Calculated properties

1. Ba2GdCl7 (P2_1/c): r²SCAN+rVV10 modulus of rigidity (G) 16 GPa, modulus of elasticity 42 GPa